According to r²SCAN, Y2CS [R-3m, rhombohedral] (remark: without LO-TO splitting) has an ω_max(Γ) of 478 cm-1.

At the PBEsol level, SnPb2SiO8 [Immm] shows a wavenumber of the lowest-lying optical phonon at the Brillouin zone centre (negative if imaginary) of 46.97 cm-1.